Computed values

Crystal  Space group  Method  Result
hexagonal InCuTb  P-62m  DFT-r2SCAN  elastic constant (C11) 141 GPa; elastic constant (C12) 40.9 GPa; elastic constant (C13) 72.3 GPa; elastic constant (C33) 102 GPa; elastic constant (C44) 65.8 GPa
monoclinic ZrIn2Se3  P21/m  r2SCAN+rVV10  elastic constant (C46) -5.7 GPa
orthorhombic Bi3KO4Br2  Amm2  DFT-r2SCAN  elastic constant (C44) 17.3 GPa; elastic constant (C55) 17.0 GPa; elastic constant (C66) 19.8 GPa
C9H8ClCoN3O3  Cc  r2SCAN+rVV10  elastic constant (C46) 7.6 GPa